First-principles data

CuGa<sub>2</sub>Se<sub>4</sub>O<sub>12</sub> (P2<sub>1</sub>/c, no. 14) by r2SCAN+rVV10 => V/N 13.5 Å^3/atom
AlPd<sub>5</sub> (P4/mmm, no. 123) by r2SCAN meta-GGA => V/N 14.6 Å^3/atom